Simulation summary

We ran r2SCAN on VPt in P4/mmm (+3% biaxial strain in the (100) plane) and found that its lowest optical-branch frequency at the BZ center (negative for an imaginary mode) is 140.8 cm^-1.

We ran HSE06+D3 on otavite (CdCO3) in R-3c and found that its shear modulus (isotropic average) is 37.8 GPa, its tensile modulus (isotropic) is 102 GPa, its isotropic transverse contraction ratio is 0.344, its single-crystal elastic constant C11 is 201 GPa, its single-crystal elastic constant C12 is 103 GPa and its single-crystal elastic constant C13 is 82.1 GPa.

We ran r2SCAN+rVV10 on LuAg3Cl6 in R-3 and found that its number of electrons in occupied 4d states per Ag atom is 9.9, its centroid of the occupied Ag 4d PDOS (E_VBM = 0) is -1.60 eV, its number of electrons in occupied 5d states per Lu atom is 1.8, its number of electrons in occupied 4f states per Lu atom is 14, its centroid of the occupied Lu 4f PDOS (E_VBM = 0) is -3.81 eV and its number of electrons in occupied 3p states per Cl atom is 5.5.

We ran r2SCAN on YZn3InO6 in R3m (remark: without LO-TO splitting) and found that its maximum zone-center phonon frequency (no LO-TO splitting) is 705 cm^-1.

We ran r2SCAN on TiAu6In2 in C2/m and found that its electric field gradient Vzz at Ti is -2.19 ×10²¹ V/m², its (Vxx − Vyy)/Vzz at the Ti site is 0.79, its absolute value of the nuclear quadrupole coupling constant of titanium is 13.1 MHz, its highest zero-field quadrupole resonance frequency of the Ti nuclei is 2.62 MHz, its electric field gradient Vzz at In is 7.89 ×10²¹ V/m² and its (Vxx − Vyy)/Vzz at the In site is 0.72.

We ran sX-LDA on La2AsSe in P4/mmm and found that its density of states within about 0.2 eV of the Fermi energy is 0.312 states/eV per atom and its average Fermi velocity is 8.160 10⁵ m/s.

We ran r2SCAN on Sr2Sb2O2Se3 in C2/m and found that its E_f is -1.68 eV per atom.

We ran r2SCAN+rVV10 on a chemically disordered alloy of PbxCd1−xSe (x = 0.943) in Fm-3m and found that its average lead–selenium nearest-neighbour (NN) separation is 3.07 Å and its average cadmium–selenium nearest-neighbour (NN) separation is 2.91 Å.

We ran r2SCAN on CaRhAl4 in Pmma and found that its real part of the relative permittivity at 633 nm is 8.8 and its ε″(633 nm) is 33.

When NbSn2S3Se3 in R3 (at 2 GPa) is calculated with r2SCAN+rVV10, the relative change in volume ΔV/V0 is -5.587 %.

When P on Si's site in clinopyroxene ZnSiO3 in C2/c is calculated with r2SCAN with HSE06 band edges, the ZPL energy for hole capture by the 0 charge state is 5.20 eV, the Franck–Condon relaxation energy on hole trapping by the 0 charge state is 1.45 eV, the mean phonon energy ħω for hole capture at q = 0 is 57 meV, the lower bound on the Huang–Rhys factor S for hole capture in charge state 0 is 25.5, the classical hole capture barrier (q = 0) is 2.42 eV and the photoluminescence peak energy for radiative recombination of a valence-band hole with the defect in charge state 0 is 3.75 eV.

We ran r2SCAN on CaLaO(BO3) in Pnma and found that its ε(0) is 12.1.

We ran r2SCAN on Ba2MgIn3 in Cm (-0.75% biaxial strain in the (001) plane) and found that its lowest optical-branch frequency at the BZ center (negative for an imaginary mode) is 56.53 cm^-1.

When CaLa2Cu in Cmcm is calculated with r2SCAN, the unscreened Drude plasma energy is 2.46 eV, the smallest principal value of unscreened ħω_p is 2.03 eV, the energy of the lowest plasmon mode is 10.62 eV, the LSPR quality factor −ε′/ε″ (λ = 633 nm) is 0.41, the solar absorptivity of the opaque material is 38 % and the T_vis of a 10 nm film is 30 %.

We ran r2SCAN on Sc2Rh2O7 in Fd-3m and found that its Curie point temperature is 209 K, its magnetic transition temperature from mean-field theory (MFT) is 327 K, its asymptotic Curie temperature is 327 K and its bandwidth of spin-wave excitations is 229 meV.

We ran r2SCAN on YNi6Zn6 in Immm and found that its imaginary dielectric function ε2 (interband only) at 3 eV is 12 and its imaginary dielectric function ε2 (interband only) at 5 eV is 5.7.